{"formula": "Na3BeO3", "sg": "No. 14", "xc": "DFT-r2SCAN", "volume [Å³/atom]": 11.4}
{"formula": "K5H4F", "sg": "R-3m", "case": "+2.4% shear strain between [0001] and [11-20]", "xc": "DFT-HSE06", "lowest optical phonon frequency at Γ (imaginary shown as negative) [1/cm]": 48.46}
{"formula": "Mg3MnCl8", "sg": "No. 166", "xc": "r²SCAN+U+rVV10", "E(VB) − E(VB−1) in the spin channel of the valence-band maximum [eV]": 0.19}
{"formula": "BaGa2I6", "sg": "R3", "xc": "r²SCAN+rVV10", "distance to the convex hull [meV per atom]": 5, "energy of cohesion [eV atom⁻¹]": 2.92, "density [g/cc]": 4.41, "energy of formation including the spin-orbit interaction [eV atom⁻¹]": -1.012}